Simulation summary

K3NaSn3Se8 (P4/nbm) by r²SCAN+rVV10 -> centre of gravity of the occupied Se 4p states with respect to the top of the valence band -1.58 eV
Sr2ScAlTe5 (Cmc21) by r²SCAN+rVV10 -> centre of gravity of the occupied Te 5p states with respect to the top of the valence band -1.98 eV
RbMgPuSe3 (#63) by r²SCAN+rVV10 -> centre of gravity of the occupied Se 4p states with respect to the top of the valence band -2.34 eV
Cs2Mg3GeAs4 (#21) by r²SCAN+rVV10 -> centre of gravity of the occupied As 4s states with respect to the top of the valence band -9.75 eV, per-atom electron population of the occupied As(4p) states 4.5, centre of gravity of the occupied As 4p states with respect to the top of the valence band -1.63 eV
Tl2AuAsS4 (#11) by r²SCAN+rVV10 -> centre of gravity of the occupied As 4s states with respect to the top of the valence band -12.97 eV, per-atom electron population of the occupied As(4p) states 2.8, per-atom electron population of the occupied S(3p) states 4.5, centre of gravity of the occupied S 3p states with respect to the top of the valence band -2.52 eV
SrLaAgS3 (Cmcm) by r²SCAN+rVV10 -> centre of gravity of the occupied S 3p states with respect to the top of the valence band -1.93 eV
Rb2NaSbCl6 (#225) by r²SCAN+rVV10 -> centre of gravity of the occupied Cl 3p states with respect to the top of the valence band -2.38 eV
AgZnScCl6 (#163) by DFT-r2SCAN -> centre of gravity of the occupied Cl 3p states with respect to the top of the valence band -2.46 eV
RbMnNpBr6 (P-31c) by r²SCAN+U -> centre of gravity of the occupied Np 5f states with respect to the top of the valence band -0.31 eV, per-atom electron population of the occupied Br(4p) states 5.5, centre of gravity of the occupied Br 4p states with respect to the top of the valence band -2.37 eV
RbPbMgCl6 (#163) by r²SCAN+rVV10 -> centre of gravity of the occupied Cl 3p states with respect to the top of the valence band -2.23 eV
Tl3YSc2Se6 (C2/m) by r²SCAN+rVV10 -> centre of gravity of the occupied Se 4p states with respect to the top of the valence band -2.94 eV
TlHgSbTe3 (#36) by r²SCAN+rVV10 -> centre of gravity of the occupied Sb 5s states with respect to the top of the valence band -8.87 eV, per-atom electron population of the occupied Sb(5p) states 2.7, per-atom electron population of the occupied Te(5s) states 1.9, centre of gravity of the occupied Te 5s states with respect to the top of the valence band -10.98 eV, per-atom electron population of the occupied Te(5p) states 4.4, centre of gravity of the occupied Te 5p states with respect to the top of the valence band -2.34 eV
Rb3Ca2PaS6 (#12) by r²SCAN+rVV10 -> centre of gravity of the occupied S 3p states with respect to the top of the valence band -1.01 eV
CsNa2BiCl6 (#146) by r²SCAN+rVV10 -> centre of gravity of the occupied Cl 3p states with respect to the top of the valence band -1.30 eV
AcPtI (#164) by r²SCAN+rVV10 -> centre of gravity of the occupied I 5p states with respect to the top of the valence band -3.14 eV
In(SH)S (#31) by DFT-r2SCAN -> centre of gravity of the occupied S 3p states with respect to the top of the valence band -2.28 eV
GaCrTe3 (Pnma) by r²SCAN+rVV10 -> centre of gravity of the occupied Te 5s states with respect to the top of the valence band -11.21 eV, per-atom electron population of the occupied Te(5p) states 4.3, centre of gravity of the occupied Te 5p states with respect to the top of the valence band -2.71 eV
Bi4VTe7 (#164) by r²SCAN+rVV10 -> centre of gravity of the occupied Te 5s states with respect to the top of the valence band -11.21 eV, per-atom electron population of the occupied Te(5p) states 4.4, centre of gravity of the occupied Te 5p states with respect to the top of the valence band -2.77 eV
TlPu2Cl6 (C2/m) by r²SCAN+U -> centre of gravity of the occupied Pu 5f states with respect to the top of the valence band -1.34 eV, per-atom electron population of the occupied Cl(3p) states 5.4, centre of gravity of the occupied Cl 3p states with respect to the top of the valence band -5.13 eV
Na2Ag2ThS4 (#12) by DFT-r2SCAN -> centre of gravity of the occupied S 3p states with respect to the top of the valence band -2.21 eV
K2Ga2Se3 (#12) by r²SCAN+rVV10 -> centre of gravity of the occupied Se 4p states with respect to the top of the valence band -2.25 eV
Gd7RuI12 (#148) by r²SCAN+rVV10 -> centre of gravity of the occupied I 5p states with respect to the top of the valence band -4.42 eV
PbTe (#194) by r²SCAN+rVV10 -> centre of gravity of the occupied Te 5p states with respect to the top of the valence band -1.96 eV
LiSbSeS (#9) by DFT-r2SCAN -> centre of gravity of the occupied S 3p states with respect to the top of the valence band -2.49 eV
TlCrSnBr6 (#149) by r²SCAN+U+rVV10 -> centre of gravity of the occupied Sn 5s states with respect to the top of the valence band -4.91 eV, per-atom electron population of the occupied Sn(5p) states 1.4, per-atom electron population of the occupied Br(4p) states 5.4, centre of gravity of the occupied Br 4p states with respect to the top of the valence band -2.47 eV
Li4CdGe2S7 (#9) by DFT-r2SCAN -> centre of gravity of the occupied S 3p states with respect to the top of the valence band -1.64 eV
ZrGeTeSe3 (#36) by r²SCAN+rVV10 -> centre of gravity of the occupied Te 5s states with respect to the top of the valence band -10.91 eV, per-atom electron population of the occupied Te(5p) states 4.3, centre of gravity of the occupied Te 5p states with respect to the top of the valence band -2.39 eV, per-atom electron population of the occupied Se(4p) states 4.3, centre of gravity of the occupied Se 4p states with respect to the top of the valence band -3.43 eV
Cs2BaNp2S7 (#139) by r²SCAN+rVV10 -> centre of gravity of the occupied Np 5f states with respect to the top of the valence band -1.26 eV, per-atom electron population of the occupied S(3p) states 4.6, centre of gravity of the occupied S 3p states with respect to the top of the valence band -1.99 eV
SnV3S6 (#193) by DFT-r2SCAN -> centre of gravity of the occupied S 3p states with respect to the top of the valence band -3.84 eV
K3Bi3SnS8 (R-3m) by r²SCAN+rVV10 -> centre of gravity of the occupied Sn 5s states with respect to the top of the valence band -7.58 eV, per-atom electron population of the occupied Sn(5p) states 2.0, per-atom electron population of the occupied S(3p) states 4.8, centre of gravity of the occupied S 3p states with respect to the top of the valence band -1.88 eV
Cu2MnGeTe2S2 (#42) by DFT-r2SCAN -> centre of gravity of the occupied S 3p states with respect to the top of the valence band -4.41 eV
Na5GeAs3 (P21/c) by DFT-r2SCAN -> centre of gravity of the occupied As 4p states with respect to the top of the valence band -1.50 eV